Crystal	Symmetry	Theory	Result
WPd2	Immm	r2SCAN	unscreened Drude plasma frequency ħω_p 5.56 eV; lowest principal unscreened plasma frequency 3.93 eV; absorptance averaged over the solar spectrum in the opaque limit 39 %; daylight transmission at 10 nm thickness 16 %; avg. Im ε_inter for λ from 800 to 2500 nm 34
ZnIn14Ga	Cmmm	r2SCAN	reflectance at 450 nm 91 %; reflectance at 550 nm 90 %; reflectance at 633 nm 90 %; reflectance at 650 nm 90 %